DFT results

Crystal; Space group; Method; Absorption cross section per unit volume of a small sphere in water from 400 to 700 nm [μm²/μm³]; Absorption cross section per unit volume of a small sphere in water from 700 to 1350 nm [μm²/μm³]
CrNb2Se4; #12; r²SCAN; 11; 4.6
AgAu2CuMg2Sc2; #115; r²SCAN; 31; 4.1
La2Ru2Ge2B; C2/m; r²SCAN; 13; 5.8
AgGa2Ni2; #127; r²SCAN; 16; 7.3
COSc6Sn2; #225; r²SCAN; 13; 7.8
Pd2Pt8Zn; #12; r²SCAN; 12; 2.2
Ag2LaMg4; #65; r²SCAN; 19; 4.0
AuMo5Ta6; #71; r²SCAN; 11; 3.5
Cu4Ga3La2Pd; #115; r²SCAN; 25; 5.1
AuIrTe4; P2/m; r²SCAN+rVV10; 13; 3.0
BaGa2GeMn; #123; r²SCAN; 12; 4.1
BaGe2Pd4Sr; #187; r²SCAN; 34; 3.6